Calculated properties

Within r²SCAN, CaMg2N2 (calcium magnesium nitride) (space group P-3m1) is found to have a shear modulus of 82.2 GPa, a Young's modulus of 198 GPa, a Poisson ratio of 0.20, a density of 2.97 g/cm³, a hydrostatic bulk modulus of 110 GPa and a universal anisotropy index of 0.61.
ScCoF5 (space group C2/c) was studied in r2SCAN+U, where its Neel temperature equals 3.3 K, its mean field temperature equals 6.8 K, its Curie Weiss temperature equals -6.5 K, its magnon bandwidth equals 1.2 meV, its fastest magnon speed equals 0.67 km/s and its slowest magnon speed equals 0.09 km/s.